DFT results

compound; space group; case; method; remark; result; experimental value
In2GaP3; Pmn2_1, No. 31; Si replacing Ga, on 1 of 4 sublattice sites; DFT-LDA; doubtful: it includes the strain energy of another functional's geometry; energy of substitution 1.03 eV; -
AlB2-type HfB2; P6/mmm; -; DFT-LDA; -; B0 275 GPa; bulk modulus = 222 GPa
MgBeTe2; Pmn2_1, No. 31; calculated at 600 K; r2SCAN+rVV10; -; "lattice thermal conductivity (kL) 5.8 W/(m·K); isotope-pure lattice thermal conductivity (LTC) 6.0 W/(m·K); phonon thermal conductivity for a grain size of 100 nm 3.6 W/(m·K); lattice thermal diffusivity 4.0 mm²/s; ρc_v 1.46 MJ/(m³ K); anharmonic phonon linewidth as a percentage of phonon frequency (weighted by heat capacity) 1.9"; -
TiSi3C4; P3m1; Ta substituting for Ti (site 2 of 2), 25% Ta; HSE06 hybrid DFT; doubtful; "net spin magnetization integrated over the cell 0.250 μB; highest spin moment of any atom 0.042 μB"; -
tellurium trioxide (12-32) (R-3c) covered by nickel diantimonide (101) (Pnnm); -; -; r2SCAN+rVV10; this method failed a lab check: work of separation; ideal work of separation (W_sep) 1.59 J m-2; -
ScPtPdZn; I-4m2; -; DFT (PBEsol); -; "frequency of the lowest Γ-point optical mode (negative values denote imaginary frequencies) 107.2 cm⁻¹; ab-plane electron-phonon resistivity at 300 K 22.37 μΩ·cm; ρc (phonon-limited, 300 K) 4.030 μΩ·cm; electron-phonon coupling parameter 0.189; electron mean free path at 300 K 15.21 nm"; -
Ca3ZnON2; P4/mmm, No. 123; calculated at 600 K; r2SCAN meta-GGA; -; "median MFP of heat-carrying phonons 14 nm; v_median of heat-carrying phonons 3.5 km s⁻¹; median relaxation time of heat-carrying phonons 3.7 ps"; -
stoiberite (Cu5V2O10); -; (10-2) facet, terminated by 0.5 O (out of 2 O) over Cu (out of Cu2O), a half-occupied layer of O, Cu, O, a half-occupied layer of O, CuO (out of Cu2O), 1.5 O (out of 2 O) and VO; r2SCAN meta-GGA; -; local moment on the copper atoms nearest the surface 0.49 μB; -
TbRu3B2; P6/mmm, No. 191; -; r2SCAN meta-GGA; -; "temperature coefficient of resistance (TCR) at 300 K 0.37 % per K; specific electrical resistance at 77 K 6.3 μΩ·cm; resistivity of a 8 nm nanowire along the most favorable of the three axes at 300 K 31 μΩ·cm; 300 K current-weighted mean free path of conduction electrons 3.3 nm; τ_Drude (300 K) 6.3 fs; carrier thermal conductivity at 300 K according to the Wiedemann–Franz law 20 W/(m·K)"; -
C18H10N2S2; Pmn2_1, No. 31; -; HSE06 hybrid DFT; -; calculated band gap 3.04 eV; -
TlTi2F7; Cmmm, No. 65; -; r2SCAN+U; -; "density 5.22 g/cm³; formation energy per atom including spin-orbit coupling -3.329 eV atom⁻¹"; -
Ba3Ag4Sn8; C2/m, No. 12; -; r2SCAN meta-GGA; -; "mean atoms-in-molecules (AIM) basin volume for Ba 28.8 Å3; mean atoms-in-molecules (AIM) basin volume for Ag 24.4 Å3; mean atoms-in-molecules (AIM) basin volume for Sn 30.2 Å3"; -
C20H17NO; P-1; -; r2SCAN+rVV10 shifted to the HSE06 gap; -; "photon energy at which the direct absorption coefficient reaches 1 μm⁻¹ 4.09 eV; calculated absorption threshold measured from the band-gap energy 0.05 eV; photon energy at which the direct absorption coefficient reaches 10 μm⁻¹ 4.27 eV; direct absorption coefficient at 589 nm 0.00 per μm; ideal solar cell efficiency for a 0.5 μm thick absorber with direct absorption only 0.0 %"; -
MgIn2N2; R-3m, No. 166; -; r2SCAN meta-GGA; -; mean ε∞ 9.01; -
Y4CuIr3; Im-3m, No. 229; -; PET-OMAD-S (machine-learned potential); -; B0 118 GPa; -
palladium ditelluride (0001) (P-3m1) covered by trinickel diselenide (10-11) (R32); -; -; r2SCAN+rVV10; -; "ideal work of separation (W_sep) 0.74 J m-2; shortest nearest-neighbour distance across the interface 2.55 Å; work function difference (film minus the substrate) -0.24 eV"; -